DFT results

At the r2SCAN+SOC level, PtBr2 in R-3m shows a hole-band spin splitting of 0.00 meV, a spin-splitting coefficient α$_{VB}$ of 0.00 eV Å, a conduction band spin-splitting energy of 0.00 meV and a linear spin-splitting coefficient of the conduction band of 0.00 eV Å.
According to r2SCAN+SOC, yttrium oxyorthogermanate (Y$_{2}$GeO$_{5}$) in No. 15 has a hole-band spin splitting of 0.00 meV, a spin-splitting coefficient α$_{VB}$ of 0.00 eV Å, a conduction band spin-splitting energy of 0.00 meV and a linear spin-splitting coefficient of the conduction band of 0.00 eV Å.
According to r2SCAN+SOC, Cs$_{3}$Sr$_{2}$CaCl$_{9}$ in No. 164 has a hole-band spin splitting of 0.00 meV, a spin-splitting coefficient α$_{VB}$ of 0.00 eV Å, a conduction band spin-splitting energy of 0.00 meV and a linear spin-splitting coefficient of the conduction band of 0.00 eV Å.
According to r2SCAN+SOC, Cs$_{2}$NaPO$_{4}$ in No. 11 has a hole-band spin splitting of 0.00 meV, a spin-splitting coefficient α$_{VB}$ of 0.00 eV Å, a conduction band spin-splitting energy of 0.00 meV and a linear spin-splitting coefficient of the conduction band of 0.00 eV Å.